Simulation summary

r²SCAN predicts that bcc W has a ρ_calc of 19.19 g/cm3, a cohesion energy of 7.97 eV atom⁻¹ and a DOS at the Fermi level of 0.375 per eV per atom. In the lab, W (Im-3m) shows a density of 19.3 g/cm³ (bcc, wire) and a cohesive energy of 859 kJ/mol (sublimation energy). r²SCAN gives Sc4GaO (Cmcm) a ρ_calc of 4.16 g/cm3. r2SCAN+U predicts that Li2NiO3 (C2/m) has a ρ_calc of 4.24 g/cm3 and an energy above the lowest-energy combination of other phases of -43 meV atom⁻¹. r2SCAN+D3(BJ) gives In5SbS4Te5 (P3m1) a ρ_calc of 5.930 g/cm3, a mean nearest-neighbour (NN) spacing of 2.786 Å, a length of lattice vector a of 4.042 Å, a unit-cell edge length c of 28.94 Å and an average distance from the In site to its first coordination shell of 2.770 Å. r2SCAN+rVV10 predicts that Ge2Se5 (C2221) has a ρ_calc of 4.59 g/cm3, an energy above the lowest-energy combination of other phases of 23 meV atom⁻¹ and a cohesion energy of 3.33 eV atom⁻¹. r2SCAN+rVV10 gives AuSbTe3 (P21/m) a ρ_calc of 8.36 g/cm3, an energy above the lowest-energy combination of other phases of 56 meV atom⁻¹, a cohesion energy of 2.87 eV atom⁻¹ and a DOS at the Fermi level of 0.55 per eV per atom. r²SCAN gives amorphous Cu70P16Zr14 (remark: a learned potential made the glass) a volumetric mass density of 7.601 g/cm3 and an energy of formation from the elements of -0.241 eV atom⁻¹. r2SCAN+U+rVV10 gives IrO9V3 (C2/c) a ρ_calc of 4.16 g/cm3 and an energy above the lowest-energy combination of other phases of 55 meV atom⁻¹.